{"formula": "CuScW2O8", "sg": "P2", "xc": "MACE-MPA-0 (machine-learned potential)", "volume of the conventional unit cell (12 atoms) [Å³]": 144.8}
{"formula": "CsRbK4O2Cl2", "sg": "P4/m", "xc": "r2SCAN-L", "volume of the conventional unit cell [Å³]": 285.0, "number of formula units Z": 1, "volume per atom [Å³]": 28.50}